Computed values

TiS$_{3}$ (space group P2$_{1}$/m, No. 11) by optB86b-vdW -> magnetic moment per formula unit 0.00 μB
BaV2Ta2O9 (space group Cmc21) by DFT-r2SCAN (remark: another spin order may be lower) -> net moment 4.00 μB/formula unit
Li$_{2}$CuP$_{2}$O$_{7}$ (space group C2/c, No. 15) by DFT-r2SCAN -> net magnetisation 0.00 μB per formula unit
CsAgFeF6 (space group C2/c) by DFT-r2SCAN -> net magnetic moment 0.00 μB/formula unit
HfWSi (space group Pnma, No. 62) by DFT-r2SCAN -> total magnetic moment 0.00 μB/formula unit
PbO (space group Pmn2$_{1}$, No. 31) by HSE06+D3 -> magnetic moment 0.00 μB/formula unit
Li2BeSiO4 (space group I-42m) by r²SCAN+rVV10 -> magnetic moment 0.00 μB per formula unit
YPd$_{4}$HgCd (space group Cmmm, No. 65) by DFT (LDA) -> net moment per formula unit 0.00 μB
Ge$_{5}$Te$_{4}$I (space group R-3m, No. 166) by r²SCAN+rVV10 -> total magnetization per formula unit 0.00 Bohr magnetons
Hf3Ni2Os3B2 (space group Pmma) by DFT-r2SCAN -> magnetic moment 0.00 μB per formula unit
LaMg$_{2}$ZnP$_{3}$ (space group P6$_{3}$/mmc, No. 194) by DFT-HSE06 -> total spin moment 0.00 μB/formula unit
SrMnSO$_{6}$ (space group P312, No. 149) by DFT (LDA) -> total spin moment 3.00 μB per formula unit
CrSb2 (space group Pnnm) by DFT (LDA) (remark: in its own antiferromagnetic order) -> magnetic moment 0.00 μB per formula unit
Ba$_{5}$Sc$_{4}$O$_{11}$ (space group I4/mmm, No. 139) by DFT-r2SCAN -> net magnetic moment 0.00 μB per formula unit
PbTe (space group Cmcm, No. 63) by rev-vdW-DF2 -> magnetic moment per formula unit 0.00 μB
SrCuNpS$_{3}$ (space group Cmcm, No. 63) by DFT-r2SCAN -> net moment per formula unit 4.00 μB
VCo$_{2}$Ni (space group R-3m, No. 166) by DFT-r2SCAN -> net moment 1.14 μB/formula unit
BaSrLaAlO$_{5}$ (space group Pnma, No. 62) by DFT-HSE06 -> total magnetization per formula unit 0.00 Bohr magnetons
K$_{3}$Na$_{2}$Hf$_{3}$Ti$_{4}$Te$_{14}$ (space group P-3m1, No. 164) by DFT-r2SCAN (remark: the magnetic order is undecided) -> net magnetic moment 0.00 μB/formula unit
CuAl$_{2}$Se$_{3}$I (space group Cm, No. 8) by DFT-PBEsol -> net moment 0.00 μB/formula unit
VMnB$_{2}$ (space group Amm2, No. 38) by DFT-r2SCAN -> total magnetization per formula unit 2.10 Bohr magnetons
TaCo (space group Pm-3m) by DFT (LDA) (remark: not the ground state) -> net magnetic moment 0.00 μB per formula unit
K$_{2}$Ba$_{3}$Nb$_{2}$Re$_{2}$O$_{13}$ (space group I4/mmm, No. 139) by DFT-r2SCAN -> magnetic moment 0.00 μB per formula unit
Ni$_{5}$Si (space group Cmmm, No. 65) by DFT-HSE06 -> total spin moment 3.39 μB/formula unit
MnRu (space group Imma) by DFT-PBEsol (remark: another spin order may be lower) -> total magnetic moment per formula unit 2.56 μB
Bi$_{11}$In$_{20}$AsSe$_{48}$ (space group F222, No. 22) by HSEsol -> total magnetic moment per formula unit 0.00 μB
Li$_{4}$Ti$_{11}$B$_{6}$O$_{12}$ (space group P-62m, No. 189) by DFT-r2SCAN (remark: the magnetic order is undecided) -> total spin moment 0.25 μB/formula unit
CsFeGaF$_{6}$ (space group Imma, No. 74) by r²SCAN+U -> total spin moment per formula unit 0.00 μB
Si$_{4}$Se$_{3}$ (space group Pmmn, No. 59) by DFT-r2SCAN -> net moment 0.00 μB/formula unit
Rb$_{3}$MnF$_{7}$ (space group P4/mbm, No. 127) by DFT-HSE06 (remark: the magnetic order is undecided) -> net moment per formula unit 3.00 μB
V$_{6}$WMn$_{2}$ (space group C2/m, No. 12) by DFT-r2SCAN -> total spin moment per formula unit 0.00 μB
AuCu3-type UAl$_{3}$ by DFT-PBE -> total spin moment 0.00 μB/formula unit